First-principles data

crystal, symmetry, method, result
BeHg₃S₂Se₂, "Fmm2, no. 42", DFT (PBEsol), volume of the conventional unit cell 750.8 Å³; number of formula units Z 4
PtNiGe2, Pmn21, PET-OMat-S (machine-learned potential), volume of the conventional unit cell 123.7 Å³; number of atoms in the cell 8; volume per atom 15.47 Å³
CsNpV₂O₈, "C2/m, no. 12", DFT (r2SCAN), volume of the conventional unit cell 482.2 Å³; number of formula units Z 2; volume per atom 20.09 Å³
hcp Pt, -, LAK, volume of the conventional unit cell 32.44 Å³; number of atoms in the cell 2; volume per atom 16.22 Å³
BaPt₂As, "I4̄2d, no. 122", optB88-vdW, volume of the conventional unit cell (Z = 4) 449.3 Å³
SrSi₆N₈, "Imm2, no. 44", DFT (r2SCAN), volume of the conventional unit cell 352.0 Å³; number of formula units Z 2
TiRu₂Pt₂Al₃, "P4mm, no. 99", HISS+SOC, volume of the conventional unit cell 110.8 Å³; number of formula units Z 1
PaOsSi₃, "I4mm, no. 107", DFT (r2SCAN), volume of the conventional unit cell (Z = 2) 170.8 Å³
Al, "Fm3̄m, no. 225", DFT (r2SCAN), volume of the conventional unit cell 63.77 Å³; number of atoms in the cell 4
K₃AgBr₃I, "Cm, no. 8", PET-OMat-S (machine-learned potential), volume of the conventional unit cell 608.3 Å³; number of formula units Z 2; volume per atom 38.02 Å³
A15 Mo₃Ge, "Pm3̄n, no. 223", DFT (LDA), volume of the conventional unit cell 116.7 Å³; number of formula units Z 2; volume per atom 14.58 Å³
GeBiSbSe₄, "I4̄m2, no. 119", optB88-vdW, volume of the conventional unit cell 384.6 Å³; number of atoms in the cell 14